First-principles data

## hexagonal AlCTaTi in P6<sub>3</sub>mc, No. 186
PET-MAD-S 1.6 (machine-learned potential) results
cell volume (8 atoms): 111.4 Å³
volume per atom: 13.93 Å³

## orthorhombic Ag<sub>3</sub>Sr in Pmmn, No. 59
MACE-MPA-0 (machine-learned potential) results
cell volume: 201.2 Å³
number of formula units Z: 2

## PtPd2Tl in P4/mmm
DFT-r2SCAN results
unit cell volume: 66.79 Å³
number of atoms in the cell: 4

## orthorhombic In<sub>2</sub>NbRh<sub>4</sub>V<sub>3</sub> in Amm2, No. 38
DFT-HSE06 results
unit-cell volume (Z = 2): 303.5 Å³

## NdCo9Si4 in I4/mcm
DFT-r2SCAN results
conventional cell volume: 684.9 Å³
number of atoms in the cell: 56
volume per atom: 12.23 Å³

## tetragonal MnPt<sub>2</sub>Ta in I4/mmm, No. 139
DFT-PBEsol results
unit cell volume: 117.6 Å³
number of formula units Z: 2
volume per atom: 14.70 Å³

## tetragonal Hg<sub>5</sub>Se<sub>4</sub>Te in I-4m2, No. 119
DFT-r2SCAN results
volume of the conventional unit cell: 616.5 Å³
number of atoms in the cell: 20
volume per atom: 30.82 Å³

## trigonal CoNi<sub>3</sub>Pt<sub>8</sub> in P-3m1, No. 164
DFT-r2SCAN results
conventional cell volume: 169.9 Å³
number of atoms in the cell: 12

## InAl2C in P63/mmc
r2SCAN+rVV10 results
unit cell volume (8 atoms): 117.2 Å³

## cubic InPtRuZr in F-43m, No. 216
DFT-r2SCAN results
volume of the conventional unit cell (16 atoms): 279.2 Å³

## Ni8Sn7Ge(BO3)16 in R-3
r2SCAN+U results
cell volume V (hexagonal axes): 2246 Å³
number of atoms in the cell: 240

## monoclinic BiHoI<sub>6</sub> in C2, No. 5
r2SCAN+rVV10 results
volume of the unit cell (Z = 2): 682.7 Å³

## LiTb2RuO6 in P21/c
r2SCAN+rVV10 results
volume of the unit cell (20 atoms): 223.8 Å³
volume per atom: 11.19 Å³

## cubic GaSiV<sub>6</sub> in Pm-3, No. 200
DFT-PBE results
conventional cell volume: 106.6 Å³
number of formula units Z: 1

## cubic GaSe<sub>8</sub>V<sub>4</sub>
B3LYP results
volume of the conventional unit cell: 1191 Å³
number of atoms in the cell: 52

## rhombohedral Al<sub>2</sub>O<sub>7</sub>Sb<sub>2</sub>Sr in R32, No. 155
r2SCAN+rVV10 results
cell volume (hexagonal axes, 36 atoms): 572.4 Å³

## rhombohedral AgPo<sub>2</sub>Y in R-3m, No. 166
DFT-PBEsol results
unit cell volume (hexagonal axes): 359.0 Å³
number of atoms in the cell: 12

## Na4Sb3Br3 in Cm
PET-OMAD-S (machine-learned potential) results
cell volume V (Z = 2): 602.3 Å³
volume per atom: 30.12 Å³

## cubic Na<sub>4</sub>Sb<sub>3</sub>Te<sub>8</sub>Y in P4<sub>3</sub>32, No. 212
DFT-r2SCAN results
unit cell volume (Z = 4): 2023 Å³
volume per atom: 31.61 Å³

## orthorhombic S<sub>3</sub>Sr in Aea2, No. 41
DFT-PBEsol results
unit-cell volume: 382.9 Å³
number of atoms in the cell: 16

## CuPt-ordered AsGa<sub>2</sub>Sb
DFT-r2SCAN results
unit cell volume (hexagonal axes): 309.5 Å³
number of atoms in the cell: 12

## orthorhombic Ga<sub>3</sub>P<sub>2</sub>Se in Immm, No. 71
DFT-r2SCAN results
cell volume V: 213.0 Å³
number of atoms in the cell: 12

## orthorhombic C<sub>4</sub>FeSc<sub>3</sub> in Immm, No. 71
DFT (LDA) results
cell volume: 168.7 Å³
number of formula units Z: 2

## trigonal Bi<sub>2</sub>Zn<sub>3</sub> in P-3m1, No. 164
DFT-PBEsol results
cell volume: 116.8 Å³
number of formula units Z: 1